Calculated properties

PtCoFe₆ (space group R3̄m, #166) was studied in r2SCAN, where its total magnetic moment equals 19.23 μB/formula unit.

Within AM05, Mn₄SeTe₃ (space group P6̄m2, #187) (remark: not the ground state) is found to have a net magnetic moment of 14.66 μB/formula unit.

FeLaBaO₄ (space group I4mm, #107) was studied in r2SCAN (remark: other calculations of this phase find no net moment), where its net moment per formula unit equals 4.77 μB.

La4CoNi2 (space group C2/m) was studied in r2SCAN, where its net magnetic moment equals 0.00 μB/formula unit.

Ba2LuTaO6 (space group Fm-3m) was studied in r2SCAN, where its total spin moment per formula unit equals 0.00 μB.

CoMoSeO6 (space group P21212) was studied in r²SCAN+U+rVV10, where its total magnetic moment equals 0.00 μB per formula unit.

VRbS₂ (space group C2/c, #15) was studied in r²SCAN+rVV10, where its magnetic moment equals 0.00 μB per formula unit.

Within r²SCAN+rVV10, CuLa₂Te₄ (space group P2₁/m, #11) is found to have a net moment per formula unit of 0.00 μB.